According to r2SCAN+U shifted to the HSE06 gap, FeAcO<sub>3</sub> [#221] has a RI (long-wavelength limit) of 2.22, an electronic dielectric constant of 4.93, a n at 589 nm of 2.29, a constringence of 22, a direct absorption edge (α = 1 μm⁻¹) of 3.85 eV and a computed onset energy in excess of the band gap E<sub>g</sub> of 0.15 eV. At the r2SCAN shifted to the HSE06 gap level, ZnTa<sub>2</sub>P<sub>6</sub>O<sub>21</sub> [#14] shows a RI (long-wavelength limit) of 1.69, an electronic dielectric constant of 2.87, a n at 589 nm of 1.72, a birefringence in the long-wavelength limit of 0.033, a refractive-index anisotropy at 589 nm of 0.037 and a constringence of 41. According to r2SCAN shifted to the HSE06 gap, NpZnBa<sub>2</sub>O<sub>6</sub> [#225] has a RI (long-wavelength limit) of 2.12, an electronic dielectric constant of 4.51, a n at 589 nm of 2.19, a constringence of 25, a direct absorption edge (α = 1 μm⁻¹) of 4.07 eV and a computed onset energy in excess of the band gap E<sub>g</sub> of 0.32 eV. According to r2SCAN shifted to the HSE06 gap, LaBa<sub>2</sub>F<sub>7</sub> [#14] has a RI (long-wavelength limit) of 1.56, an electronic dielectric constant of 2.42, a n at 589 nm of 1.57, a birefringence in the long-wavelength limit of 0.022, a refractive-index anisotropy at 589 nm of 0.023 and a constringence of 95. According to r2SCAN+rVV10 shifted to the HSE06 gap, C<sub>17</sub>H<sub>12</sub>BrNO [#2] has a RI (long-wavelength limit) of 1.92, an electronic dielectric constant of 3.67, a n at 589 nm of 2.01, a birefringence in the long-wavelength limit of 0.601, a refractive-index anisotropy at 589 nm of 0.734 and a constringence of 12. At the r2SCAN+rVV10 shifted to the HSE06 gap level, NpYCl<sub>6</sub> [#5] shows a RI (long-wavelength limit) of 1.72, an electronic dielectric constant of 2.96, a n at 589 nm of 1.75, a birefringence in the long-wavelength limit of 0.065, a refractive-index anisotropy at 589 nm of 0.076 and a constringence of 35. At the r2SCAN+U shifted to the HSE06 gap level, MoCdTlF<sub>7</sub> [#63] shows a RI (long-wavelength limit) of 1.69, an electronic dielectric constant of 2.86, a n at 589 nm of 1.72, a birefringence in the long-wavelength limit of 0.037, a refractive-index anisotropy at 589 nm of 0.040 and a constringence of 38. According to r2SCAN+rVV10 shifted to the HSE06 gap, monoclinic Rb$_3$Ce$_2$BiTe$_6$ [C2/m, no. 12] has a RI (long-wavelength limit) of 2.34, an electronic dielectric constant of 5.49, a n at 589 nm of 2.47, a birefringence in the long-wavelength limit of 0.147, a refractive-index anisotropy at 589 nm of 0.185 and a constringence of 15.